crystal	symmetry	functional	remark	net magnetic moment [μB/atom]
MnCo	P4/mmm	PBE	-	0.0
chlorargyrite (AgCl)	-	r²SCAN	-	0.0
Sr4P2Te	R-3m	HSE06	-	0.0
Ba3(BO3)P	P6_3/mmc	r2SCAN+rVV10	-	0.0
Zn2P2S6	C2/m	HSE06+D3	-	0.0
Sr3CaMn2O6(OH)2	P1	r2SCAN+rVV10	-	0.0
Li3CuTiSe4	P-42m	r2SCAN+rVV10	-	0.0
Re2H	P-3m1	r²SCAN	-	0.0
NaLi2As	P63/mmc	r²SCAN	-	0.0
Rb2LiCoF6	P6_3mc	r2SCAN+U	the magnetic order is undecided	0.0
ordered Sn0.5Ge0.5O	Pc	vdW-DF3-opt2	-	0.0
Co6IrPt	Fm-3m	r²SCAN	-	1.7
AuGe2Te3	P-3m1	r²SCAN	-	0.0
Rh2Sb	Fm-3m	r²SCAN	-	0.0
Li2Tl2SiO4	P2_1	r²SCAN	-	0.0
CsRuPt3P2	P4/nmm	r²SCAN	-	0.0